Calculated properties

According to r2SCAN+rVV10 shifted to the HSE06 gap, Sr14Sn3P12 (R3) has a computed absorption onset energy minus bandgap of 0.02 eV, a photon energy hν at the 10 per micron onset of direct absorption of 2.24 eV, an α_dir(589 nm) of 8.1 per μm and a photovoltaic efficiency limit of a 0.5 μm film from direct optical transitions of 27.9 %.

According to r2SCAN shifted to the HSE06 gap, Ga5As3S3 (Pmm2) has a computed absorption onset energy minus bandgap of 0.34 eV, a photon energy hν at the 10 per micron onset of direct absorption of 3.00 eV, an α_dir(589 nm) of 1.2 per μm and a photovoltaic efficiency limit of a 0.5 μm film from direct optical transitions of 20.7 %.

According to r2SCAN shifted to the HSE06 gap, BaCaSi (Pnma) has a computed absorption onset energy minus bandgap of 0.03 eV, a photon energy hν at the 10 per micron onset of direct absorption of 1.35 eV, an α_dir(589 nm) of 42 per μm and a photovoltaic efficiency limit of a 0.5 μm film from direct optical transitions of 21.1 %.

At the r2SCAN+rVV10 shifted to the HSE06 gap level, C10H8N2O (P-1) shows a computed absorption onset energy minus bandgap of 0.06 eV, a photon energy hν at the 10 per micron onset of direct absorption of 3.51 eV, an α_dir(589 nm) of 0.00 per μm and a photovoltaic efficiency limit of a 0.5 μm film from direct optical transitions of 2.4 %.

According to r2SCAN+rVV10 shifted to the HSE06 gap, ordered RbZnAs0.5P0.5 (P-6m2) has a computed absorption onset energy minus bandgap of 0.06 eV, a photon energy hν at the 10 per micron onset of direct absorption of 2.32 eV, an α_dir(589 nm) of 6.3 per μm and a photovoltaic efficiency limit of a 0.5 μm film from direct optical transitions of 29.6 %.

According to r2SCAN+rVV10 shifted to the HSE06 gap, Na3Ca2TaSe6 (C2/m) has a computed absorption onset energy minus bandgap of 0.31 eV, a photon energy hν at the 10 per micron onset of direct absorption of 2.21 eV, an α_dir(589 nm) of 5.2 per μm and a photovoltaic efficiency limit of a 0.5 μm film from direct optical transitions of 18.7 %.

According to r2SCAN shifted to the HSE06 gap, CaMnZnH6 (P6_3/mmc) has a computed absorption onset energy minus bandgap of 0.28 eV, a photon energy hν at the 10 per micron onset of direct absorption of 2.20 eV, an α_dir(589 nm) of 6.3 per μm and a photovoltaic efficiency limit of a 0.5 μm film from direct optical transitions of 21.2 %.

According to r2SCAN+rVV10 shifted to the HSE06 gap, Cs2CuSb (Cmcm) has a computed absorption onset energy minus bandgap of 0.12 eV, a photon energy hν at the 10 per micron onset of direct absorption of 2.13 eV, an α_dir(589 nm) of 6.1 per μm and a photovoltaic efficiency limit of a 0.5 μm film from direct optical transitions of 20.9 %.

According to r2SCAN shifted to the HSE06 gap, RuBiSb (P2_1/c) has a computed absorption onset energy minus bandgap of 0.46 eV, a photon energy hν at the 10 per micron onset of direct absorption of 1.02 eV, an α_dir(589 nm) of 30 per μm and a photovoltaic efficiency limit of a 0.5 μm film from direct optical transitions of 5.3 %.

According to r2SCAN shifted to the HSE06 gap, Ca2SnS4 (Pbam) has a computed absorption onset energy minus bandgap of 0.51 eV, a photon energy hν at the 10 per micron onset of direct absorption of 3.02 eV, an α_dir(589 nm) of 0.054 per μm and a photovoltaic efficiency limit of a 0.5 μm film from direct optical transitions of 13.3 %.

At the r2SCAN shifted to the HSE06 gap level, CuGeON (Pmc2_1) shows a computed absorption onset energy minus bandgap of 0.85 eV, a photon energy hν at the 10 per micron onset of direct absorption of 3.68 eV, an α_dir(589 nm) of 0.00 per μm and a photovoltaic efficiency limit of a 0.5 μm film from direct optical transitions of 3.7 %.

At the r2SCAN shifted to the HSE06 gap level, Na2Mn3PuS6 (C2/m) shows a computed absorption onset energy minus bandgap of 0.07 eV, a photon energy hν at the 10 per micron onset of direct absorption of 1.48 eV, an α_dir(589 nm) of 36 per μm and a photovoltaic efficiency limit of a 0.5 μm film from direct optical transitions of 30.9 %.

At the r2SCAN+rVV10 shifted to the HSE06 gap level, Cu2TcCl6 (R-3) shows a computed absorption onset energy minus bandgap of 0.06 eV, a photon energy hν at the 10 per micron onset of direct absorption of 1.99 eV, an α_dir(589 nm) of 32 per μm and a photovoltaic efficiency limit of a 0.5 μm film from direct optical transitions of 23.2 %.

According to r2SCAN+rVV10 shifted to the HSE06 gap, RbNa2Bi (Pmmn) has a computed absorption onset energy minus bandgap of 0.26 eV, a photon energy hν at the 10 per micron onset of direct absorption of 1.73 eV, an α_dir(589 nm) of 23 per μm and a photovoltaic efficiency limit of a 0.5 μm film from direct optical transitions of 4.8 %.

At the r2SCAN shifted to the HSE06 gap level, Ta2Ni3Se8 (Pbam) shows a computed absorption onset energy minus bandgap of 0.34 eV, a photon energy hν at the 10 per micron onset of direct absorption of 1.42 eV, an α_dir(589 nm) of 38 per μm and a photovoltaic efficiency limit of a 0.5 μm film from direct optical transitions of 21.0 %.

According to r2SCAN+rVV10 shifted to the HSE06 gap, SiP (R3m) has a computed absorption onset energy minus bandgap of 1.81 eV, a photon energy hν at the 10 per micron onset of direct absorption of 2.96 eV, an α_dir(589 nm) of 0.00 per μm and a photovoltaic efficiency limit of a 0.5 μm film from direct optical transitions of 2.0 %.

At the r2SCAN shifted to the HSE06 gap level, CsRbZnF5 (Pmmm) shows a computed absorption onset energy minus bandgap of 0.77 eV, a photon energy hν at the 10 per micron onset of direct absorption of 2.51 eV, an α_dir(589 nm) of 0.013 per μm and a photovoltaic efficiency limit of a 0.5 μm film from direct optical transitions of 8.9 %.

At the r2SCAN shifted to the HSE06 gap with spin–orbit coupling level, Ba2InBiO (P2_1/m) shows a computed absorption onset energy minus bandgap of 0.08 eV, a photon energy hν at the 10 per micron onset of direct absorption of 1.38 eV, an α_dir(589 nm) of 34 per μm and a photovoltaic efficiency limit of a 0.5 μm film from direct optical transitions of 8.3 %.

At the r2SCAN shifted to the HSE06 gap level, KLiPa2S5 (I4/mcm) shows a computed absorption onset energy minus bandgap of 0.00 eV, a photon energy hν at the 10 per micron onset of direct absorption of 0.87 eV and a photovoltaic efficiency limit of a 0.5 μm film from direct optical transitions of 26.4 %.

According to r2SCAN+U shifted to the HSE06 gap, PaNbVO6 (P-31c) has a computed absorption onset energy minus bandgap of 0.03 eV, a photon energy hν at the 10 per micron onset of direct absorption of 2.37 eV, an α_dir(589 nm) of 0.00 per μm and a photovoltaic efficiency limit of a 0.5 μm film from direct optical transitions of 20.1 %.

According to r2SCAN shifted to the HSE06 gap, NpZrN2Te (P2_1/m) has a computed absorption onset energy minus bandgap of 0.15 eV, a photon energy hν at the 10 per micron onset of direct absorption of 1.92 eV, an α_dir(589 nm) of 19 per μm and a photovoltaic efficiency limit of a 0.5 μm film from direct optical transitions of 27.6 %.

At the r2SCAN shifted to the HSE06 gap level, Na2LiP (P6_3/mmc) shows a computed absorption onset energy minus bandgap of 0.07 eV, a photon energy hν at the 10 per micron onset of direct absorption of 2.67 eV, an α_dir(589 nm) of 2.6 per μm and a photovoltaic efficiency limit of a 0.5 μm film from direct optical transitions of 27.5 %.

According to r2SCAN+rVV10 shifted to the HSE06 gap, C10H4O2S2 (P21/c) has a computed absorption onset energy minus bandgap of 0.27 eV, a photon energy hν at the 10 per micron onset of direct absorption of 2.90 eV, an α_dir(589 nm) of 0.00 per μm and a photovoltaic efficiency limit of a 0.5 μm film from direct optical transitions of 7.5 %.

At the r2SCAN+rVV10 shifted to the HSE06 gap level, C15H11I2MnN3 (C2/c) shows a computed absorption onset energy minus bandgap of 0.23 eV, a photon energy hν at the 10 per micron onset of direct absorption of 3.62 eV, an α_dir(589 nm) of 0.00 per μm and a photovoltaic efficiency limit of a 0.5 μm film from direct optical transitions of 2.7 %.